Computed values

rhombohedral MgLaLuSiO6 (space group R3) was studied in SevenNet-0 (machine-learned potential), where its energy of formation equals -3.15 eV per atom.